Computed values

Crystal, Symmetry, Method, Silver electric field gradient (V_zz) [×10²¹ V/m²], Asymmetry parameter of the electric field gradient at Ag, Zirconium electric field gradient (V_zz) [×10²¹ V/m²], Asymmetry parameter of the electric field gradient at Zr, Zr quadrupolar coupling constant C_Q (absolute value) [MHz], Highest pure quadrupole resonance frequency of zirconium [MHz]
Ag2ZrF8, P-3m1, DFT (r2SCAN), 25.0, 0.00, 10.1, 0.00, 43.2, 13.0